Calculated properties

When Li2Ba2SbBi (P-6m2) is calculated with PBEsol, the mh* (harmonic average over directions) is 0.149 mₑ, the Hill-averaged shear modulus GH is 24.05 GPa, the Young's modulus (Voigt–Reuss–Hill average) is 57.45 GPa, the single-crystal elastic constant C11 is 69.46 GPa and the single-crystal elastic constant C12 is 12.85 GPa.
When MgMn2Zn4O7 (R3m) (on the lattice of MgCd2Zn4O7) is calculated with HSE06, the maximum site-projected spin moment is 4.288 Bohr magnetons.
We ran HSE06 on LaY7O12 (C2/c) and found that its calculated Eg is 5.57 eV.
We ran AM05 on Ca2CN2H2 (P-3m1) and found that its wavenumber of the lowest-lying optical phonon at the Brillouin zone centre (negative if imaginary) is 98.90 cm^-1.
When Sr2AlSiP (P2_1/m) is calculated with r²SCAN+rVV10, the energy above the convex hull is 78 meV per atom, the atomization energy per atom is 3.98 eV/atom and the density is 3.08 g/cc.
When sodium trihydrogen selenite (NaH3Se2O6) (P2_1/c) is calculated with r²SCAN shifted to the HSE06 gap, the refractive index nb at 589 nm is 1.68, the refractive index at 589 nm for light polarized at 14° to a is 1.75 and the refractive index at 589 nm at 42° to the c axis is 1.81.
We ran HSE06 + spin-orbit coupling on electrons in GeAs2Te4 (R-3m) and found that its Seebeck coefficient (1e+18 cm⁻³ doping, 300 K) is -445 uV/K, its Seebeck coefficient (1e+19 cm⁻³ doping, 300 K) is -257 uV/K, its Seebeck coefficient (1e+20 cm⁻³ doping, 300 K) is -101 uV/K and its Seebeck coefficient (1e+21 cm⁻³ doping, 300 K) is -62 uV/K.
We ran r2SCAN on LaScHfIr2 (I-4m2) and found that its bulk modulus is 123 GPa.